| compound | symmetry | theory | result |
|---|---|---|---|
| Rb$_2$MgBrCl$_3$ | Immm, orthorhombic | r²SCAN+rVV10 | unit-cell volume (Z = 2) 418.9 Å³ |
| PdGaO$_2$ | R-3m, rhombohedral | optB88-vdW | unit-cell volume (hexagonal axes) 141.4 Å³; number of formula units Z 3; volume per atom 11.79 Å³ |
| Mo$_2$SeTe$_3$ | P3m1, trigonal | rev-vdW-DF2 | unit-cell volume 150.0 Å³; number of formula units Z 1 |
| CaHgBr4 | C2/m | r²SCAN+rVV10 | unit-cell volume (Z = 2) 368.4 Å³; volume per atom 30.70 Å³ |
| PoTe$_2$ | P-3m1, trigonal | HSE06+D3 | unit-cell volume 96.45 Å³; number of formula units Z 1 |
| hexagonal close-packed Tl | - | BEEF-vdW | unit-cell volume 66.68 Å³; number of atoms in the cell 2 |
| Mn$_2$Fe$_2$Se$_5$ | P1, triclinic | r²SCAN | unit-cell volume (Z = 2) 461.5 Å³; volume per atom 25.64 Å³ |
| NaTl$_2$O$_2$F$_3$ | Pmmn, orthorhombic | PBE | unit-cell volume 244.0 Å³; number of atoms in the cell 16 |